We ran SevenNet-l3i5 (machine-learned potential) on orthorhombic Ga4NP2As (Pmm2, #25) and found that its cell volume V is 149.6 Å³, its number of formula units Z is 1 and its volume per atom is 18.70 Å³. We ran r²SCAN on tetragonal YV4Fe8 (I4/mmm, #139) and found that its cell volume V is 352.3 Å³, its number of formula units Z is 2 and its volume per atom is 13.55 Å³.